At the r2SCAN meta-GGA level, Sr2Pb3O8 (C2/m) shows a distance to the next valence band of 0.00 eV.